r²SCAN run on CaCd2 (P63/mmc) finished: unit cell volume (12 atoms) = 298.2 Å³
r²SCAN+rVV10 run on tetragonal Cu2CrS4 (No. 111) finished: cell volume V (Z = 1) = 138.9 Å³
OFR2 run on B3PSb2 (P3m1) finished: unit cell volume (6 atoms) = 95.81 Å³
r²SCAN run on antiperovskite Lu3AlC (Pm-3m) finished: unit cell volume (5 atoms) = 105.7 Å³
SOGGA run on hexagonal TiNiSi (No. 186) finished: unit-cell volume (Z = 2) = 77.73 Å³
r²SCAN run on tetragonal Fe2MnGe (No. 123) finished: volume of the conventional unit cell = 49.12 Å³, number of atoms in the cell = 4
r²SCAN+rVV10 run on OsSbTe (P21/c) finished: conventional cell volume = 268.3 Å³, number of atoms in the cell = 12
r²SCAN+rVV10 run on hexagonal Cd(SH)Br (No. 186) finished: volume of the conventional unit cell = 172.6 Å³, number of formula units Z = 2
GGA-PBEsol run on orthorhombic CdPb2S3 (No. 71) finished: unit-cell volume (12 atoms) = 284.3 Å³, volume per atom = 23.69 Å³
GGA-PBEsol run on tetragonal Cs2SnCl2I2 (No. 139) finished: volume of the conventional unit cell = 576.5 Å³, number of formula units Z = 2
GGA-PBEsol run on tetragonal NaLi2BrI2 (No. 139) finished: conventional cell volume = 311.2 Å³, number of atoms in the cell = 12
rigid-ion Morse (force field) run on orthorhombic Ti2SnO6 (No. 21) finished: unit cell volume (Z = 2) = 372.7 Å³, volume per atom = 20.71 Å³
GGA-PBE run on beta-NiZn (No. 221) finished: cell volume (Z = 1) = 24.10 Å³
HSE run on monoclinic In3BNP3 (No. 8) finished: conventional cell volume = 309.3 Å³, number of formula units Z = 2, volume per atom = 19.33 Å³
HSEsol run on CrB-type scandium monosilicide finished: conventional cell volume = 140.8 Å³, number of formula units Z = 4
LDA run on hexagonal LaTeF (No. 187) finished: unit cell volume = 68.36 Å³, number of atoms in the cell = 3
r²SCAN run on tetragonal BaIrAl (No. 129) finished: unit cell volume (Z = 2) = 169.6 Å³
MACE-MPA-0 (machine-learned potential) run on cubic La4O (No. 221) finished: unit cell volume (5 atoms) = 141.5 Å³
TM run on monoclinic Al3Bi2SbO6 (No. 12) finished: unit cell volume (Z = 2) = 319.5 Å³
GGA-PBE run on WGe2 (I4/mmm) finished: unit cell volume = 93.57 Å³, number of atoms in the cell = 6, volume per atom = 15.60 Å³
HISS run on orthorhombic CdHg2ZnS4 (No. 38) finished: unit-cell volume = 380.2 Å³, number of formula units Z = 2
vdW-DF3-opt2 run on CaB3O3(OH)5·4H2O (P21/c) (remark: it relaxed far from the starting structure) finished: cell volume V = 941.9 Å³, number of atoms in the cell = 116
OFR2 run on trigonal Pt3Cd2Cu (No. 164) finished: cell volume = 94.34 Å³, number of formula units Z = 1, volume per atom = 15.72 Å³
r²SCAN+D3(BJ)-ATM run on monoclinic ZrTe2S (No. 11) finished: unit cell volume = 215.3 Å³, number of formula units Z = 2, volume per atom = 26.92 Å³